Simulation summary

Q: What does PET-OMAD-S (machine-learned potential) give for orthorhombic Al2 Ga1 In1 N4 (Aem2, no. 39)?
A: The volume of the unit cell is 378.4 Å³, the number of formula units Z is 4 and the volume per atom is 11.83 Å³.

Q: What does DFT-HSE06 give for RuPtO4 (Cmmm)?
A: The volume of the unit cell (Z = 2) is 125.6 Å³ and the volume per atom is 10.47 Å³.

Q: What does DFT-PBEsol give for SnGe5N8 (F-43m)?
A: The volume of the unit cell is 589.2 Å³ and the number of atoms in the cell is 56.

Q: What does DFT-r2SCAN give for rhombohedral C1 Cs4 I3 N1 (R3m, no. 160)?
A: The volume of the unit cell (hexagonal axes) is 1140 Å³ and the number of formula units Z is 3.

Q: What does r²SCAN+D3(BJ)-ATM give for orthorhombic In1 N1 Sc2 (Cmcm, no. 63)?
A: The volume of the unit cell is 266.6 Å³ and the number of atoms in the cell is 16.

Q: What does rev-vdW-DF2 give for monoclinic Ge3 O8 Sn1 (P2, no. 3)?
A: The volume of the unit cell is 123.5 Å³, the number of atoms in the cell is 12 and the volume per atom is 10.29 Å³.

Q: What does DFT-PBE give for monoclinic As1 Cl1 H2 Na2 (Pm, no. 6)?
A: The volume of the unit cell is 123.4 Å³ and the number of formula units Z is 1.

Task: estimate the DFT-r2SCAN result for monoclinic Au1 Cl1 Cs3 I2 Na1 (Pm, no. 6).
Answer: volume of the unit cell 390.4 Å³ and number of atoms in the cell 8

Q: What does DFT-r2SCAN give for orthorhombic Hg3 S4 Zn1 (Amm2, no. 38)?
A: The volume of the unit cell (16 atoms) is 407.4 Å³ and the volume per atom is 25.46 Å³.

Q: What does DFT-r2SCAN give for Na3TaO4 (I-42m)?
A: The volume of the unit cell is 253.6 Å³, the number of atoms in the cell is 16 and the volume per atom is 15.85 Å³.

Task: estimate the DFT-r2SCAN result for orthorhombic Cu2 Se3 Th1 (Cmcm, no. 63).
Answer: volume of the unit cell 522.0 Å³, number of formula units Z 4 and volume per atom 21.75 Å³

Q: What does DFT-r2SCAN give for triclinic Al2 Au3 Ga1 Ta3 Zn3 (P-1, no. 2)?
A: The volume of the unit cell is 380.9 Å³, the number of formula units Z is 2 and the volume per atom is 15.87 Å³.

Q: What does bond-order (force field) give for orthorhombic Cd3 Se1 Te2 (Imm2, no. 44)?
A: The volume of the unit cell is 380.6 Å³ and the number of formula units Z is 2.

Q: What does DFT-PBE give for trigonal Al2 Ga1 N3 (P3m1, no. 156)?
A: The volume of the unit cell is 66.23 Å³ and the number of formula units Z is 1.

Task: estimate the DFT-r2SCAN result for Cr3C2 (Pnma).
Answer: volume of the unit cell 178.2 Å³ and number of atoms in the cell 20

Q: What does MS2 give for D022 VPt3 (I4/mmm)?
A: The volume of the unit cell (8 atoms) is 115.4 Å³.